Simulation summary

r2SCAN predicts that orthorhombic NbTe5 (Cmcm, orthorhombic) has a conventional cell volume of 825.6 Å³ and a number of formula units Z of 4.

MACE-MPA-0+D3(BJ) (machine-learned potential) gives trigonal ordered In0.75Ga0.25Se (P3m1, trigonal) a cell volume (8 atoms) of 231.6 Å³.

PBEsol predicts that orthorhombic TaPt (Pmma, orthorhombic) has a cell volume V of 63.77 Å³ and a number of atoms in the cell of 4.

optPBE-vdW gives tetragonal Sc3Ru2Zn (P4/mmm, tetragonal) a volume of the unit cell of 104.6 Å³ and a number of atoms in the cell of 6.